{"formula": "CuInO2", "sg": "P-6m2", "xc": "MACE-MPA-0 (machine-learned potential)", "cell volume [Å³]": 54.55, "number of atoms in the cell": 4, "volume per atom [Å³]": 13.64}
{"formula": "NaLa2RbTe4", "sg": "P2/m", "xc": "DFT-PBEsol", "conventional cell volume [Å³]": 296.7, "number of formula units Z": 1}
{"formula": "PbMn2O5", "sg": "P-1", "xc": "r²SCAN+U+rVV10", "volume of the unit cell (16 atoms) [Å³]": 206.4, "volume per atom [Å³]": 12.90}
{"formula": "SnSi3CGe3", "sg": "Cm", "xc": "DFT-r2SCAN", "unit cell volume [Å³]": 310.4, "number of atoms in the cell": 16, "volume per atom [Å³]": 19.40}
{"formula": "YZnNi4", "sg": "Cmmm", "xc": "MACE-MPA-0 (machine-learned potential)", "volume of the conventional unit cell [Å³]": 169.7, "number of atoms in the cell": 12}
{"formula": "YHfTi2", "sg": "Pmm2", "xc": "AM05", "cell volume V [Å³]": 85.04, "number of formula units Z": 1, "volume per atom [Å³]": 21.26}
{"formula": "CsKSiF6", "sg": "F-43m", "xc": "DFT-PBEsol", "unit cell volume (Z = 4) [Å³]": 627.9}
{"formula": "Fe3B2", "sg": "P4/mbm", "xc": "DFT-PBEsol", "conventional cell volume (Z = 2) [Å³]": 83.58}
{"formula": "Li3Zn5Ag6", "sg": "Amm2", "xc": "DFT-PBEsol", "remark": "doubtful: it relaxed to a cell whose proportions differ from the given one's by over 8%", "unit-cell volume [Å³]": 415.1, "number of atoms in the cell": 28}
{"formula": "B2Al2PAs3", "sg": "Cm", "xc": "DFT-r2SCAN", "conventional cell volume (Z = 2) [Å³]": 282.9, "volume per atom [Å³]": 17.68}
{"formula": "Rh2ZnPtBi8", "sg": "I4/mmm", "xc": "DFT-PBEsol", "volume of the conventional unit cell [Å³]": 610.8, "number of formula units Z": 2, "volume per atom [Å³]": 25.45}
{"formula": "SnGeSeTe", "sg": "Pmm2", "xc": "DFT-r2SCAN", "unit cell volume [Å³]": 115.3, "number of formula units Z": 1}
{"formula": "CsRbCuP", "sg": "P21/m", "xc": "DFT-r2SCAN", "unit-cell volume (Z = 2) [Å³]": 248.6}
{"formula": "K2RbAg3O6", "sg": "P2/m", "xc": "DFT-r2SCAN", "conventional cell volume [Å³]": 195.0, "number of atoms in the cell": 12, "volume per atom [Å³]": 16.25}
{"formula": "Na3AlP2", "sg": "Ibam", "xc": "DFT-r2SCAN", "volume of the unit cell [Å³]": 535.4, "number of formula units Z": 4}
{"formula": "Y3ScO6", "sg": "R-3", "xc": "DFT-HSE06", "volume of the unit cell (hexagonal axes, Z = 6) [Å³]": 841.8}